Task: estimate the GGA-PBEsol result for GaAl2BN4 in I-4.
Answer: mean electron effective mass 0.47 electron masses

Q: What does r²SCAN give for monoclinic SrCu(OH)4·H2O in P2/c?
A: The isochoric specific heat at 298 K is 0.792 J/(g K).

Task: estimate the GGA-PBEsol result for monoclinic ZnCu2SiSSe3 in Cm (ordered Cm structure with 50% unlike-atom pairs).
Answer: volume 20.0 Å³ per atom

Task: estimate the PET-OMat-S (machine-learned potential) result for monoclinic Mo2V4N3 in C2.
Answer: lowest optical phonon at the zone centre (negative if imaginary) 162.3 cm⁻¹

Q: What does r²SCAN give for tetragonal Ga2IrSc5 in I4/mcm?
A: The mean Bader basin volume (Sc) is 12.9 Å³, the mean Bader basin volume (Ir) is 42.2 Å³ and the mean Bader basin volume (Ga) is 27.3 Å³.

Q: What does GGA-PBEsol give for CaIrO3-type MgGeO3 (-2% equibiaxial strain in (010))?
A: The lowest optical phonon at the zone centre (negative if imaginary) is 121.9 cm⁻¹, the mean electronic relative permittivity is 3.927 and the long-wavelength refractive index (mean over directions) is 1.982.
Experimentally, unstrained MgGeO3 (phase not stated) has a refractive index of 1.755 (at 589 nm, middle principal value).

Q: What does r2SCAN+rVV10 give for tetragonal AgBaS2 in P4/mmm?
A: The field gradient Vzz (S) is 18.2 ×10²¹ V/m², the field gradient's asymmetry (S) is 0.11, the quadrupole coupling size (S) is 30.5 MHz and the highest NQR line (S) is 15.3 MHz.

Task: estimate the PET-OMat-S (machine-learned potential) result for hexagonal Ir3Nb3Ge2Si in P-62m.
Answer: formation energy -0.57 eV per atom

Q: What does r²SCAN give for tetragonal RbK3O8 in I4/mmm?
A: The distance to the next valence band of its spin is 0.24 eV.

Task: estimate the r²SCAN result for cubic Ca3Ba in Fm-3m.
Answer: shear modulus 8.8 GPa, Young's modulus 22.0 GPa, Poisson ratio 0.24, density 2.25 g/cm³, hydrostatic bulk modulus 14.3 GPa and universal anisotropy index 2.2

Task: estimate the HSE result for a Se_Hf center in glassy O66.67Hf33.33 (site-averaged) (remark: this method failed its lab check; a learned potential made the glass; only 2 of 5 sites gave a value).
Answer: effective correlation energy U (charge +1) -1.11 eV and effective correlation energy U (charge 0) 2.53 eV

Q: What does r2SCAN with HSE06 band edges give for a Ge_Li center in tetragonal Li2GeF6 in P4_2/mnm (growth conditions giving the lowest defect formation energy) (remark: further charges may be stable)?
A: The formation energy with Fermi level in mid gap is 0.80 eV.

Q: What does HISS+SOC give for tetragonal AlGa4AgTe8 in P-42m (remark: without LO-TO splitting)?
A: The highest zone-center phonon frequency is 326 cm⁻¹.

Task: estimate the PET-OMAD-S+D3(BJ) (machine-learned potential) result for the (100) surface plane of orthorhombic AgNaN2O4 in Fdd2 (5.8-Å-thick slab).
Answer: surface energy 0.28 J/m²

Q: What does HSE give for a V_O-C_Al pair in α-Al2O3 in R-3c (remark: C_Al–v_O(-1) can rearrange into a lower defect; C_Al–v_O can rearrange into a lower defect)?
A: The net spin moment (charge -1) is 2 μB.

Q: What does r²SCAN give for a Ta_Ru center in tetragonal Al3Ru2 in I4/mmm (on 1 of 10 sublattice sites)?
A: The density of states within about 0.4 eV of the Fermi level is 0.258 states/eV per atom.

Q: What does r2SCAN+SOC give for triclinic Mo2RuSe4 in P-1 (remark: The undoped crystal's own electrons and holes change the coefficient by 10 μV/K or more up to 10¹⁸ per cm³ at 600 K and up to 10¹⁹ at 900 K, and the second set's often at heavier doping and lower temperature too. Those values, of which some even have their sign reversed, hang on the gap, and on giving electrons and holes the same relaxation time. r2SCAN usually makes a gap too narrow. HSE06 gives these bands a gap of 0.85 eV)?
A: The undoped conductivity over relaxation time (best conducting, 300 K) is 0.00010 ×10¹⁸ per Ω m s, the undoped conductivity over relaxation time (best conducting, 600 K) is 0.045 ×10¹⁸ per Ω m s, the undoped conductivity over relaxation time (best conducting, 900 K) is 0.42 ×10¹⁸ per Ω m s, the undoped conductivity over relaxation time (second, 300 K) is 4.7e-05 ×10¹⁸ per Ω m s, the undoped conductivity over relaxation time (second, 600 K) is 0.026 ×10¹⁸ per Ω m s and the undoped conductivity over relaxation time (second, 900 K) is 0.29 ×10¹⁸ per Ω m s.

Q: What does r2SCAN+rVV10 give for triclinic C18H10N4O4Zn in P-1?
A: The electrons per atom (filled shells, Zn 3d) is 9.9, the band centre from the valence band top (filled shells, Zn 3d) is -4.39 eV, the electrons per atom (filled shells, C 2p) is 2.6, the band centre from the valence band top (filled shells, C 2p) is -5.20 eV, the electrons per atom (filled shells, O 2p) is 4.8 and the band centre from the valence band top (filled shells, O 2p) is -2.85 eV.

Q: What does r²SCAN give for monoclinic InCuY4 in C2/c?
A: The site moments (In) is -0.05 μB.

Q: What does r²SCAN give for monoclinic Sc2OSe2 in P2_1/c?
A: The bulk modulus is 90 GPa.

Q: What does r2SCAN+SOC give for monoclinic SnAg2Sc2S6 in C2/m?
A: The calculated widest gap near the Fermi level is 0.884 eV and the calculated gap between filled and empty levels is 0.884 eV.

Q: What does LDA give for cubic GaAuHf in F-43m?
A: The bulk modulus is 149 GPa.

Q: What does HSE06+D3(BJ) give for a two-dimensional crystal of tetragonal TaSiTe in P4/nmm (2L)?
A: The calculated band gap is 0.00 eV.

Q: What does r2SCAN with HSE06 band edges give for largely disordered Sc deposited on a-ZrO2, interfacial oxygen 7 nm⁻² (remark: a learned potential made the glass; doubtful)?
A: The hole barrier is 4.396 eV.